Simulation summary

1. VRhIr4 in Cmmm: r2SCAN density of states at the Fermi energy including spin-orbit interaction 0.62 per eV per atom, E<sub>coh</sub> with spin-orbit coupling 6.24 eV/atom